## K2FeF5·H2O (space group C2/c, No. 15)
DFT-HSE06 results
largest sphere-integrated Fe moment magnitude: 4.10 Bohr magnetons
largest sphere-integrated F moment magnitude: 0.11 Bohr magnetons

## Cs2AgZnF6 (space group I4/mmm, No. 139)
DFT-HSE06 results
largest sphere-integrated Ag moment magnitude: 0.60 Bohr magnetons
largest sphere-integrated F moment magnitude: 0.11 Bohr magnetons

## MgMn2(PO4)2 (space group C2)
DFT-HSE06 results
largest sphere-integrated Mn moment magnitude: 4.28 Bohr magnetons

## C12H10CuN2O6 (space group Cc, No. 9)
DFT-HSE06 results
largest sphere-integrated Cu moment magnitude: 0.75 Bohr magnetons

## Cs2Cu(SO4)2·6H2O (space group P21/c, No. 14)
DFT-HSE06 results
largest sphere-integrated Cu moment magnitude: 0.81 Bohr magnetons